- ordered ZrBr1.5Cl1.5 (space group #189): hybrid DFT (HSE06) calculated direct gap Eg^dir 1.12 eV
- CaCr3O4 (space group #223): r2SCAN+U calculated direct gap Eg^dir 1.76 eV